| Crystal | Symmetry | Functional | Cell volume V (12 atoms) [Å³] |
|---|---|---|---|
| Y2IrAl3 | P63/mmc | r²SCAN | 229.0 |